Calculated properties

Formula  Symmetry  Theory  Result
Mg₃V₅O₄(BO₃)₄  P1  r2SCAN+U  unit cell volume (Z = 1) 270.2 Å³
MnAsSe  P2₁/c  PBEsol  unit cell volume (12 atoms) 190.5 Å³